DFT results

Crystal	Symmetry	Functional	Remark	Result
copper antimony ditelluride	P63mc	DFT-r2SCAN	-	volume of the conventional unit cell 227.9 Å³; number of atoms in the cell 8; volume per atom 28.49 Å³
Ba6Se5	C2/m	SOGGA11	-	volume of the conventional unit cell (22 atoms) 885.6 Å³
AlTa2O6	P42/mnm	PBE0	-	volume of the conventional unit cell 191.9 Å³; number of formula units Z 2
aluminum phosphide	P42/mnm	DFT-r2SCAN	-	volume of the conventional unit cell 172.0 Å³; number of formula units Z 4
cubic aluminum nitride	F-43m	r²SCAN+D3(BJ)	-	volume of the conventional unit cell (Z = 4) 83.13 Å³
Al3CrO6	R3	DFT-r2SCAN	-	volume of the conventional unit cell (hexagonal axes, 30 atoms) 264.3 Å³
Co8NbTa3	R3m	DFT-PBE	-	volume of the conventional unit cell (hexagonal axes, 36 atoms) 455.2 Å³
Ta8Rh7LuSr16O48	I4/m	r²SCANh	-	volume of the conventional unit cell (160 atoms) 2013 Å³
Co6MoAl	P-6m2	EAM (force field)	-	volume of the conventional unit cell 98.18 Å³; number of formula units Z 1; volume per atom 12.27 Å³
Y4O2IBr3	Cm	r²SCAN+D3(BJ)	-	volume of the conventional unit cell 530.0 Å³; number of formula units Z 2
Y12Co6Cu	Im-3	DFT-r2SCAN	-	volume of the conventional unit cell 900.2 Å³; number of formula units Z 2
In5N4As	I-4m2	DFT-r2SCAN	-	volume of the conventional unit cell (Z = 2) 354.4 Å³
Pt2TaMg	P4/mmm	DFT-r2SCAN	-	volume of the conventional unit cell (4 atoms) 63.31 Å³; volume per atom 15.83 Å³
Sr3PdGa5	P-62m	DFT-PBEsol	-	volume of the conventional unit cell (Z = 1) 217.9 Å³
CuRh4Fe	P4/mmm	DFT-r2SCAN	-	volume of the conventional unit cell 79.08 Å³; number of atoms in the cell 6
NiCl2	R-3m	DFT-PBE	-	volume of the conventional unit cell (hexagonal axes, Z = 3) 211.6 Å³
In2Ga4O9	P-3c1	DFT-r2SCAN	-	volume of the conventional unit cell (Z = 2) 320.1 Å³
vanadium dioxide	Pmc21	revTPSS	not the ground state	volume of the conventional unit cell 129.8 Å³; number of atoms in the cell 12; volume per atom 10.82 Å³
Rh3Mg6Gd	P6/mmm	DFT-r2SCAN	-	volume of the conventional unit cell (10 atoms) 190.3 Å³
CuPd2Ni2	Cmcm	DFT-PBEsol	-	volume of the conventional unit cell 247.4 Å³; number of formula units Z 4
LuYGe2O7	C2	DFT-PBEsol	-	volume of the conventional unit cell 301.8 Å³; number of formula units Z 2; volume per atom 13.72 Å³
La8RuRh3	C222	DFT-r2SCAN	-	volume of the conventional unit cell 793.9 Å³; number of atoms in the cell 24
Ru3Ti2Ta	P4/mmm	DFT-PBEsol	-	volume of the conventional unit cell (Z = 1) 87.35 Å³
Fe5B2Ga	I4/mcm	SevenNet-l3i5 (machine-learned potential)	-	volume of the conventional unit cell (32 atoms) 333.5 Å³